Simulation summary

formula & symmetry & case & method & remark & result \\
\hline
ferroelectric orthorhombic HfO$_{2}$ & - & Si-Sr pair (SiHf–SrHf) & r²SCAN & some electrons of Si_Hf–Sr_Hf(-4) may be the host's own & E$_{b}$ for Si$_{\mathrm{Hf}}$ (q = -2) + Sr$_{\mathrm{Hf}}$ (q = -2) → (Si$_{\mathrm{Hf}}$–Sr$_{\mathrm{Hf}}$) (q = -4) (positive means attraction) -0.10 eV \\
monoclinic O$_{2}$Zr & - & Ti-F pair (Ti$_{\mathrm{Zr}}$–F$_{\mathrm{i}}$) & r²SCAN & the host may rearrange around Ti_Zr–F_i(0); Ti_Zr–F_i can rearrange into a lower defect; the host may rearrange around F_i(0); F_i can rearrange into a lower defect & E$_{b}$ for Ti$_{\mathrm{Zr}}$ (q = 0) + F$_{\mathrm{i}}$ (q = 0) → (Ti$_{\mathrm{Zr}}$–F$_{\mathrm{i}}$) (q = 0) (positive means attraction) 0.22 eV \\
cubic calcium fluoride CaF$_{2}$ & Fm$\bar{3}$m & vacancy-H pair (V$_{\mathrm{F}}$–H$_{\mathrm{i}}$) & HSE06 & the atom fills the vacancy & E$_{b}$ for V$_{\mathrm{F}}$ (q = +1) + H$_{\mathrm{i}}$ (q = -1) → (V$_{\mathrm{F}}$–H$_{\mathrm{i}}$) (q = 0) (positive means attraction) 2.30 eV \\